DFT results

InGa3AlP5 (R3m, No. 160) by PET-OMat-S (machine-learned potential) → volume of the unit cell (hexagonal axes) 658.3 Å³, number of formula units Z 3, volume per atom 21.94 Å³
TaMnCoAl (F-43m) by WC → cell volume (16 atoms) 204.9 Å³
Ta3NbO10 (Pm) by DFT (PBEsol) → cell volume 243.2 Å³, number of formula units Z 1, volume per atom 17.37 Å³
RbBiS2 (R-3m, No. 166) by DFT-LDA → cell volume V (hexagonal axes) 324.4 Å³, number of atoms in the cell 12
Zr6RuRh (I4/mmm, No. 139) by r2SCAN meta-GGA → conventional cell volume (16 atoms) 322.7 Å³
ZrW2Te6 (P-31m) by vdW-DF3-opt2 → conventional cell volume (9 atoms) 241.1 Å³
InGa3Te4 (P3m1, No. 156) by MACE-MPA-0+D3(BJ) (machine-learned potential) → unit cell volume 486.1 Å³, number of formula units Z 2
Li3TlF6 (P31c) by r2SCAN+rVV10 → unit cell volume 213.8 Å³, number of atoms in the cell 20, volume per atom 10.69 Å³